Simulation summary

Rh2O3 (100) (Pbcn)/Cu2ZnSnS4 (100) (I-4) stack by r²SCAN+rVV10 with HSE06 band edges → valence offset (film less substrate) -0.391 eV, conduction offset (film less substrate) 0.842 eV
NbRh4Al5 in P4/mmm by r2SCAN → mean Bader basin volume (Nb) 18.7 Å³, mean Bader basin volume (Rh) 21.9 Å³, mean Bader basin volume (Al) 6.6 Å³
TlPO3 (thallium metaphosphate) in P-421c by r2SCAN → mean Bader charge (Tl) 0.84 e, mean Bader charge (P) 3.85 e, mean Bader charge (O) -1.56 e
ScCu5Zn2 in P4/mmm by r2SCAN → colour CIELAB (L*) 76, colour CIELAB (a*) 12, colour CIELAB (b*) 4, colour CIELAB (C*) 13
C18H12CrN3O2 in P-1 by r²SCAN+rVV10 shifted to the HSE06 gap → theoretical onset above band gap 0.04 eV, onset of direct absorption at 10 per μm 2.77 eV, direct absorption at 589 nm 0.00 per μm, efficiency of an ideal solar cell 0.5 μm thick by direct absorption 10.4 %
Nb5W4 in I4/mmm by r2SCAN → nearest neighbours (W–W) 2.75 Å, nearest neighbours (Nb–W) 2.77 Å
amorphous W90Si10 by r2SCAN (remark: a learned potential made the glass; some cells are partly ordered; this method failed its lab check) → total thermal conductivity (100 K) 2.04 W/(m K), total thermal conductivity (150 K) 2.89 W/(m K), total thermal conductivity (200 K) 3.71 W/(m K), total thermal conductivity (250 K) 4.52 W/(m K), total thermal conductivity (400 K) 6.95 W/(m K), total thermal conductivity (500 K) 8.61 W/(m K)
AgCuBrCl2 in P-1 by HSE06 → theoretical band gap 2.03 eV